First-principles data

| Compound | Space group | Method | Drift velocity of electrons at 100 kV/cm [10⁷ cm/s] |
|---|---|---|---|
| tetragonal BeCdGe2As4 | I-4 | ensemble Monte Carlo (on r2SCAN's valleys corrected by HSE06) | 0.60 |